DFT results

Calculations on Cs2PdAuO4 [Amm2, #38] with r²SCAN yield a cell volume of 390.0 Å³ and a number of formula units Z of 2.
Calculations on YBiO2I2 [P4mm, #99] with r2SCAN+rVV10 yield a conventional cell volume of 144.9 Å³ and a number of formula units Z of 1.
Calculations on NiAgB2Br8 [P-3m1] with r²SCAN yield a volume of the conventional unit cell of 319.2 Å³ and a number of atoms in the cell of 12.
Calculations on La4LuBiV6O24 [F222, #22] with r²SCAN yield a cell volume V of 2107 Å³ and a number of atoms in the cell of 144.
With r2SCAN+rVV10, we obtain for europous sulfate [I41/a, #88] a volume of the unit cell (Z = 4) of 299.5 Å³.
Calculations on C8H5ClN2O6 [P-1, #2] with r2SCAN+D3(BJ) yield a unit cell volume (44 atoms) of 476.3 Å³.
With r²SCAN, we obtain for LiInGeO4 [Pnma, #62] a cell volume (28 atoms) of 326.8 Å³.
With AM05, we obtain for Mg3Ni3As4 [P-43m] a unit cell volume (Z = 1) of 180.5 Å³.
With r²SCAN, we obtain for TcNiSi2 [P4/mmm, #123] a cell volume V of 192.6 Å³ and a number of formula units Z of 4.
With r²SCAN, we obtain for Mn2Co3Al [Cmmm, #65] a volume of the conventional unit cell (12 atoms) of 136.7 Å³.
With r2SCAN+D3(BJ), we obtain for SrHOBr [P63mc, #186] a unit cell volume of 158.5 Å³ and a number of atoms in the cell of 8.
Calculations on wurtzite gallium monophosphide [P63mc, #186] with GGA-PBE yield a cell volume of 83.36 Å³, a number of atoms in the cell of 4 and a volume per atom of 20.84 Å³.